Simulation summary

Q: What does a dielectric-dependent hybrid + SOC give for Ba0.5Pb0.5TiO3/SrSnO3 on SrSnO3(001) (remark: this method failed a lab check: barrier for electrons)?
A: The electron barrier from the first layer into the second is 0.226 eV.

Q: What does HSE06 + SOC give for the junction between HgZnTe (18.75% Hg) and ZnTe grown on ZnTe(001)?
A: The electron barrier from the first layer into the second is 0.404 eV, the hole barrier from the first layer into the second is 0.139 eV, the computed first layer's gap is 1.446 eV and the computed second layer's gap is 1.989 eV.